First-principles data

At the r2SCAN level, a single aluminum impurity atom in cubic manganese in P4132 (remark: it replaces Mn) shows a heat of solution from its element of -0.77 eV and a change of volume of -1.9 Å³ per solute atom.

At the r2SCAN level, a single phosphorus impurity atom in L12 Cu3Al (remark: it replaces Al; with a chemical potential of -0.61 eV for the replaced atom) shows a heat of solution from its element of 0.40 eV.

According to r2SCAN, a single tellurium impurity atom in cubic Cu7Ag in Fm-3m (remark: it replaces Cu; with a chemical potential of 0.0 eV for the replaced atom) has a heat of solution from its element of 0.72 eV.

According to r2SCAN, a single hafnium impurity atom in AlB2-type yttrium disilicide (remark: it replaces Y; with a chemical potential of -1.93 eV for the replaced atom) has a heat of solution from its element of -0.40 eV.

According to r2SCAN, a single manganese impurity atom in cubic Hf3Zn3N in Fd-3m (remark: it replaces Zn; with a chemical potential of -0.34 eV for the replaced atom) has a heat of solution from its element of -0.16 eV.

At the r2SCAN level, a dilute Sb solute in ZrCuGe2 in P4/nmm (remark: it replaces Ge; with a chemical potential of -0.12 eV for the replaced atom) shows a heat of solution from its element of -0.06 eV.

At the r2SCAN level, a dilute Y solute in TiW in Fd-3m (remark: it replaces W; with a chemical potential of -0.11 eV for the replaced atom) shows a heat of solution from its element of 2.14 eV.

According to r2SCAN, a dilute Ta solute in CaGaN in P4/nmm (remark: it replaces Ca; with a chemical potential of -1.28 eV for the replaced atom) has a heat of solution from its element of -2.23 eV.

According to r2SCAN, a dilute Si solute in BaNb4O6 in P4/mmm (remark: it replaces Nb; with a chemical potential of -0.21 eV for the replaced atom) has a heat of solution from its element of 1.90 eV.